{"formula": "tetragonal B4CO4", "sg": "I-4", "xc": "r²SCAN", "unit cell volume (Z = 2) [Å³]": 119.9, "volume per atom [Å³]": 6.660}
{"formula": "rhombohedral silver aluminum sulfide", "sg": "R-3m", "xc": "r²SCAN", "unit cell volume (hexagonal axes) [Å³]": 235.9, "number of atoms in the cell": 12}